{"compound": "orthorhombic ZnBeSe2 (zinc beryllium selenide)", "space_group": "Pmn21, orthorhombic", "method": "r²SCAN", "cell volume (8 atoms) [Å³]": 158.5, "volume per atom [Å³]": 19.81}
{"compound": "Pb2P2O7", "space_group": "C2/m", "method": "GGA-PBEsol", "cell volume V (Z = 2) [Å³]": 330.2, "volume per atom [Å³]": 15.01}